In experiments on AgInS2 (I-42d), the band gap is 1.9 eV (chalcopyrite) and the density is 5 g/cm³ (chalcopyrite, X-ray). We ran HSE06+D3 on chalcopyrite AgInS2 (I-42d, tetragonal) and found that its theoretical min. direct gap is 1.56 eV, its theoretical density is 5.02 g/cm³ and its E_compound − E_competing phases is -17 meV atom⁻¹.

We ran r²SCAN+rVV10 on Ag8AuTe6 (R-3, rhombohedral) and found that its DOS at EF is 0.38 per eV per atom.

We ran r²SCAN+U+rVV10 on CuMn2O6 (P-31m, trigonal) and found that its mean Bader basin volume V_Bader of Cu is 7.9 Å³, its mean Bader basin volume V_Bader of Mn is 6.8 Å³ and its mean Bader basin volume V_Bader of O is 11.5 Å³.

When SrMo2O4(AsO4)2 (P2_1/c, monoclinic) (at 300 K) is calculated with r²SCAN, the median mean free path of heat carriers is 5.1 nm, the median group speed of heat-conducting phonon modes is 2.0 km/s and the median lifetime of heat-carrying phonons is 2.9 ps.

We ran r²SCAN on Mg2MoO4(SeO3) (P2_1, monoclinic) and found that its electric field gradient Vzz at Mo is -3.64 ×10²¹ V/m², its η of the EFG at Mo is 0.87, its magnitude of the Mo quadrupole coupling constant is 1.94 MHz, its maximum molybdenum nuclear quadrupole resonance (NQR) frequency is 0.523 MHz, its electric field gradient Vzz at Se is -36.5 ×10²¹ V/m² and its η of the EFG at Se is 0.05.

We ran r²SCAN on Rh2Cu (P-3m1) and found that its imaginary part of the interband dielectric function at 0.5 eV is 169, its imaginary part of the interband dielectric function at 0.75 eV is 124, its imaginary part of the interband dielectric function at 1 eV is 70, its imaginary part of the interband dielectric function at 1.25 eV is 43, its imaginary part of the interband dielectric function at 1.5 eV is 35 and its imaginary part of the interband dielectric function at 2 eV is 23.

When C18H26N4NiO4 (P-1, triclinic) is calculated with HSE06, the theoretical band gap is 4.47 eV.

When Zr2Co12Si7 (P-6) is calculated with r²SCAN, the NN Co–Si separation is 2.18 angstrom and the NN Zr–Si separation is 2.83 angstrom.